crystal & space group & theory & result \\
\hline
Bi2AlTi8 & C2/m & r2SCAN meta-GGA & max. atomic-sphere spin moment m_s 0.82 μB \\
TiFe4Al3 & P4/mmm & r2SCAN meta-GGA & max. atomic-sphere spin moment m_s 2.15 μB \\
Al9Mn3Ge & P63/mmc & r2SCAN meta-GGA & max. atomic-sphere spin moment m_s 2.27 μB; energy of the lowest competing magnetic order relative to the lowest altermagnetic order -86 meV per magnetic atom \\
Ti10CoAs5 & I422 & r2SCAN meta-GGA & max. atomic-sphere spin moment m_s 1.19 μB \\
VCa3I8 & R-3m & r2SCAN+U+rVV10 & max. atomic-sphere spin moment m_s 2.73 μB \\
Ta2VMn & P4/mmm & r2SCAN meta-GGA & max. atomic-sphere spin moment m_s 0.91 μB \\
UFeI6 & C2/m & r2SCAN+U+rVV10 & max. atomic-sphere spin moment m_s 3.65 μB \\
Au2MnNb & P4/mmm & r2SCAN meta-GGA & max. atomic-sphere spin moment m_s 4.19 μB \\
ordered Zr0.5Ti0.5Zn2 & Pmmm & r2SCAN meta-GGA & max. atomic-sphere spin moment m_s 0.64 μB \\
SnV2C & R-3m & r2SCAN meta-GGA & max. atomic-sphere spin moment m_s 0.79 μB \\
CoZnMg14O16 & P4/mmm & r2SCAN+U & max. atomic-sphere spin moment m_s 2.59 μB \\
Mg14ZnNiO16 & P4/mmm & r2SCAN+U & max. atomic-sphere spin moment m_s 1.68 μB \\
FePtGaO6 & P-31c & r2SCAN+U & max. atomic-sphere spin moment m_s 3.99 μB; average spin splitting within 1 eV below the valence band maximum 0.025 eV; avg. spin splitting (CBM to CBM + 1 eV) 0.023 eV \\
K3Sr2USe6 & C2/m & r2SCAN+rVV10 & max. atomic-sphere spin moment m_s 1.35 μB \\
AuHgK2Cl6 & C2/m & r2SCAN+rVV10 & max. atomic-sphere spin moment m_s 0.39 μB \\
Cs3Mn2O4 & P21/c & r2SCAN+U & max. atomic-sphere spin moment m_s 3.90 μB; average spin splitting within 1 eV below the valence band maximum 0.003 eV; avg. spin splitting (CBM to CBM + 1 eV) 0.004 eV; energy of the lowest competing magnetic order relative to the lowest altermagnetic order 0.0 meV per magnetic atom \\
SnNiCu2S4 & P1 & r2SCAN meta-GGA & max. atomic-sphere spin moment m_s 1.22 μB \\
CoInTiTe3 & P21/m & r2SCAN+rVV10 & max. atomic-sphere spin moment m_s 1.80 μB \\
Zn2Co2La2C & C2/m & r2SCAN meta-GGA & max. atomic-sphere spin moment m_s 0.88 μB \\
AgCa3O4 & Cmmm & r2SCAN meta-GGA & max. atomic-sphere spin moment m_s 0.37 μB \\
sternbergite (Fe2AgS3) & - & r2SCAN meta-GGA & max. atomic-sphere spin moment m_s 3.21 μB; energy of the lowest competing magnetic order relative to the lowest altermagnetic order -12 meV per magnetic atom \\
Rb2CuFeCl6 & Fm-3m & r2SCAN+U & max. atomic-sphere spin moment m_s 3.91 μB \\
OsMnPbO6 & P-31c & r2SCAN+U & max. atomic-sphere spin moment m_s 2.59 μB \\
Sn2CuEu & Cmcm & r2SCAN meta-GGA & max. atomic-sphere spin moment m_s 6.88 μB \\
Ir2RhMn & I4/mmm & r2SCAN meta-GGA & max. atomic-sphere spin moment m_s 3.57 μB \\
IrSbXeF12 & Cc & r2SCAN+rVV10 & max. atomic-sphere spin moment m_s 0.85 μB; average spin splitting within 1 eV below the valence band maximum 0.001 eV; avg. spin splitting (CBM to CBM + 1 eV) 0.00 eV \\
Ti5NbBi2 & I4/mmm & r2SCAN meta-GGA & max. atomic-sphere spin moment m_s 0.77 μB \\
CoBa3ON2 & P4/mmm & r2SCAN meta-GGA & max. atomic-sphere spin moment m_s 2.03 μB \\
Al2CrZr6 & P-62m & r2SCAN meta-GGA & max. atomic-sphere spin moment m_s 2.73 μB \\
Cr2CAs & P63/mmc & r2SCAN meta-GGA & max. atomic-sphere spin moment m_s 2.02 μB; energy of the lowest competing magnetic order relative to the lowest altermagnetic order -142 meV per magnetic atom \\
kieserite-type CoSO4·H2O & - & r2SCAN+U & max. atomic-sphere spin moment m_s 2.63 μB; energy of the lowest competing magnetic order relative to the lowest altermagnetic order -2.4 meV per magnetic atom \\
InPt6Ni & P4/mmm & r2SCAN meta-GGA & max. atomic-sphere spin moment m_s 1.20 μB \\